DFT results

When POI3 (Pmn21) (+1% uniaxial strain along [001]) is calculated with rev-vdW-DF2, the mean atomic volume is 36.9 Å^3/atom.